[r²SCAN] cubic Mg3Ni2Ga in Fd-3m: colour CIELAB (L*) = 86, colour CIELAB (a*) = -3, colour CIELAB (b*) = 9, colour CIELAB (C*) = 9
[r²SCAN] tetragonal ScTiRh4Al2 in P4/mmm: colour CIELAB (L*) = 72, colour CIELAB (a*) = 11, colour CIELAB (b*) = 4, colour CIELAB (C*) = 11